Calculated properties

When WSF4 [#107] is calculated with r2SCAN+U+rVV10, the mass density is 4.54 g/cm^3 and the decomposition energy ΔEd (compound minus competing phases) is 98 meV per atom.